MoFe2Pt9 (No. 123) by r2SCAN => energy above hull (E_hull) 25 meV/atom, atomization energy per atom 5.79 eV atom⁻¹, total density of states (TDOS) at EF 0.68 per eV per atom, bare electronic specific heat coefficient γ 19.3 mJ/(mol K²), mass per unit volume 18.26 g cm⁻³, ΔEf with SOC -0.264 eV atom⁻¹
V3Nb3Ge2Si (No. 189), under 10 GPa pressure by PBEsol+DMFT => Sommerfeld coefficient γ 42.606 mJ/(mol K²)
SrAgGe2 (No. 62) by r2SCAN => energy above hull (E_hull) 20 meV/atom, atomization energy per atom 3.54 eV atom⁻¹, total density of states (TDOS) at EF 0.26 per eV per atom, bare electronic specific heat coefficient γ 2.44 mJ/(mol K²), mass per unit volume 6.13 g cm⁻³
ScZn2Al (No. 40) by r2SCAN => energy above hull (E_hull) 49 meV/atom, atomization energy per atom 3.00 eV atom⁻¹, total density of states (TDOS) at EF 0.40 per eV per atom, bare electronic specific heat coefficient γ 3.76 mJ/(mol K²), mass per unit volume 5.14 g cm⁻³
Sn4SbTe2Se (No. 10) by r²SCAN+rVV10 => energy above hull (E_hull) 40 meV/atom, atomization energy per atom 3.27 eV atom⁻¹, total density of states (TDOS) at EF 0.42 per eV per atom, bare electronic specific heat coefficient γ 7.92 mJ/(mol K²), mass per unit volume 6.58 g cm⁻³, ΔEf with SOC -0.216 eV atom⁻¹
Mn4Co3Pt (No. 47) by r2SCAN => energy above hull (E_hull) 85 meV/atom, atomization energy per atom 4.34 eV atom⁻¹, total density of states (TDOS) at EF 0.73 per eV per atom, bare electronic specific heat coefficient γ 13.76 mJ/(mol K²), mass per unit volume 9.86 g cm⁻³, ΔEf with SOC -0.246 eV atom⁻¹
Li3Cr2ZrS6 (No. 12) by r2SCAN => energy above hull (E_hull) 41 meV/atom, atomization energy per atom 4.34 eV atom⁻¹, total density of states (TDOS) at EF 0.42 per eV per atom, bare electronic specific heat coefficient γ 12.0 mJ/(mol K²), mass per unit volume 3.35 g cm⁻³
melt-quenched amorphous TaNi (atomic ratio Ta:Ni = 78:22) by r2SCAN (remark: a learned potential made the glass; some cells are partly ordered) => vibrational entropy at 300 K 4.65 k_B per atom, phonon zero-point energy 25.3 meV/atom